DFT results

crystal  symmetry  method  wavenumber of the lowest-lying optical phonon at the Brillouin zone centre (negative if imaginary) [1/cm]  average ε∞  average lattice thermal conductivity at room temperature [W/(m·K)]  direction-averaged lattice contribution to the thermal conductivity at room temperature with every element isotopically pure [W/(m·K)]  mean long-wavelength refractive index
Sc2HfO5  Cmcm, No. 63  PBEsol  88.10  4.195  10.87  10.89  2.048